[r²SCAN] Y2Ru2O7 (space group Fd-3m) (remark: the magnetic order is undecided): net moment per formula unit = 0.00 μB
[r²SCAN] B6N5 (space group C2/m): net moment per formula unit = 0.00 μB
[r2SCAN+U] Ca3Co3Fe2O12 (space group Pm, monoclinic): net moment per formula unit = 7.0 μB
[PBE] FeIr6Co (space group P4/mmm) (remark: not the ground state; doubtful): net moment per formula unit = 0.75 μB
[optB86b-vdW] VFeCoGe (space group F-43m, cubic): net moment per formula unit = 1.97 μB
[r²SCAN] K2TeBr4 (space group P4/mmm): net moment per formula unit = 0.00 μB
[r2SCAN+D4] Sb2Te2Se (space group R3m): net moment per formula unit = 0.00 μB
[r2SCANh] LiN3 (space group C2/m): net moment per formula unit = 0.00 μB